{"formula": "SnNb2O6", "sg": "R3", "xc": "r²SCAN", "calculated electronic band gap [eV]": 2.46, "measured": "SnNb2O6 (C2/c): optical gap = 2.3 eV (powder, diffuse reflectance)"}
{"formula": "CaGeP2", "sg": "I-42d", "xc": "HSE06", "calculated electronic band gap [eV]": 1.51}